Calculated properties

With r2SCAN, we obtain for Ag8HgV7F48 [P21/m] a heat of formation of -2.4 eV atom⁻¹.
Calculations on CuO₃Ta [C2/m] with r2SCAN yield a distance to the convex hull of 42 meV/atom, a cohesive energy (E_coh) of 6.35 eV atom⁻¹, a density ρ of 7.07 g/cm^3 and a DFT+SOC formation energy of -2.272 eV atom⁻¹.
As measured, Dy (P63/mmc) has a = 3.59, c = 5.65 Å (293 K). Calculations on hcp Dy with r²SCAN+D3 yield an a of 3.574 Å and a lattice parameter c of 5.702 Å.
Calculations on GeO₄Th [I4₁/a] with r2SCAN yield a largest phonon frequency in the Brillouin zone of 803 1/cm, a maximum longitudinal phonon frequency at the Gamma point of 803 1/cm, an average phonon frequency of 363 1/cm, a Debye temperature θ_D from the average phonon frequency of 695 K, a largest phonon band gap of 101 1/cm and a vibrational zero-point energy of 67.4 meV/atom.